Q: What does GGA-PBE give for AlPtTi2 (space group P3m1, no. 156) (on the lattice of Ti2CuAl)?
A: The density of states within about 0.2 eV of the Fermi level is 0.725 states/eV per atom.

Task: estimate the r²SCAN result for La3Tl5 (space group Cmcm).
Answer: net magnetic moment 0.00 μB/atom

Q: What does r²SCAN give for LiNdBi6 (space group Fm-3m)?
A: The density is 9.75 g/cm³, the energy above competing phases is 130 meV/atom and the states at Fermi level is 0.54 per eV per atom.

Task: estimate the r2SCAN+U result for FeO8P2Tl (space group C2/m, no. 12).
Answer: volume 12.0 Å³/atom

Q: What does r²SCAN give for CaV2O6 (calcium metavanadate) (space group I4/mmm, no. 139)?
A: The electronic permittivity is 4.93, the lowest optical vibration is 64 cm⁻¹, the highest vibration at Γ, with the longitudinal shift is 1148 cm⁻¹, the largest principal refractive index is 2.39 and the largest principal Born charge of V is 6.77 e.

Q: What does GGA-PBEsol give for GaLi2Pt (space group F-43m, no. 216)?
A: The bulk modulus is 93 GPa.

Task: estimate the r²SCAN result for CaMgAl (space group Imma) (no spin).
Answer: density 2.08 g/cm³, cohesive energy 2.67 eV/atom and states at Fermi level 0.549 per eV per atom

Task: estimate the LDA (VWN) result for a 2D form of MoTe4W (space group Pm, no. 6) (2 layers) (remark: doubtful: it includes the strain energy of another functional's geometry).
Answer: cleavage energy 0.21 J/m2